DFT results

Ba2Ag2Zn4GaPb (C2), -0.8% uniaxial strain along [010] by PBEsol → average DOS within approximately ±0.2 eV of the Fermi level 0.466 states/eV per atom, strain energy 0.178 meV/atom, σ (uniaxial, tension positive) -0.354 GPa
VMo2Te4Se2 (P3m1) by r²SCAN+rVV10 → site-resolved magnetic moment (V) 1.19 μB